Within r2SCAN meta-GGA, Nb4B (space group Cmcm) is found to have a cell volume V of 1235 Å³, a number of formula units Z of 16 and a volume per atom of 15.44 Å³.
Within PET-MAD-S 1.6 (machine-learned potential), PbCaF4 (lead calcium fluoride) (space group R-3m, rhombohedral) is found to have a unit cell volume (hexagonal axes) of 557.4 Å³, a number of atoms in the cell of 36 and a volume per atom of 15.48 Å³.
YCu3O4 (yttrium copper oxide) (space group Pm-3n, cubic) was studied in r2SCAN meta-GGA, where its unit cell volume (16 atoms) equals 175.2 Å³ and its volume per atom equals 10.95 Å³.
RbBaNbS4 (rubidium barium niobium sulfide) (space group P21/m, monoclinic) was studied in r2SCAN+rVV10, where its cell volume equals 429.7 Å³, its number of atoms in the cell equals 14 and its volume per atom equals 30.69 Å³.